Computed values

According to HSE06 hybrid DFT, a nickel interstitial (Niᵢ) in non-crystalline Ta₂₈.₅₇O₇₁.₄₃ (average over sites) (remark: this method missed its lab check; a learned potential made the glass) has a vertical charge transition level above the VBM, charge 0 to +1 of 3.08 eV and an Ec − E_vert(0→+1) of 1.80 eV.
At the HSE06 hybrid DFT level, Au on In's site in amorphous InGaZnO4 (mean over sites) (remark: this method missed its lab check; a learned potential made the glass; only 2 of 6 sites gave a value) shows a vertical charge transition level above the VBM, charge 0 to +1 of -0.06 eV, an Ec − E_vert(0→+1) of 2.76 eV, a vertical charge transition level above the VBM, charge 0 to -1 of 3.48 eV and an Ec − E_vert(0→-1) of -0.92 eV.
According to HSE06 hybrid DFT, a phosphorus-on-silicon substitution (PSi) in non-crystalline La₁₈.₁₈Si₁₈.₁₈O₆₃.₆₄ (average over sites) (remark: this method missed its lab check; a learned potential made the glass) has a vertical charge transition level above the VBM, charge -1 to 0 of 0.90 eV and an Ec − E_vert(-1→0) of 4.94 eV.
At the HSE06 hybrid DFT level, a bromine-on-oxygen substitution (BrO) in non-crystalline Ti₃₃.₃₃O₆₆.₆₇ (average over sites) (remark: this method missed its lab check; a learned potential made the glass; only 1 of 6 sites gave a value) shows a vertical charge transition level above the VBM, charge +1 to 0 of 4.05 eV and an Ec − E_vert(+1→0) of 0.22 eV.